Computed values

| crystal | space group | method | absorptive part of the interband relative permittivity at 0.5 eV | absorptive part of the interband relative permittivity at 0.75 eV | absorptive part of the interband relative permittivity at 1 eV | absorptive part of the interband relative permittivity at 1.25 eV | absorptive part of the interband relative permittivity at 1.5 eV | absorptive part of the interband relative permittivity at 2 eV |
|---|---|---|---|---|---|---|---|---|
| TiPt8 | I4/mmm | DFT (r2SCAN) | 96 | 62 | 53 | 40 | 40 | 30 |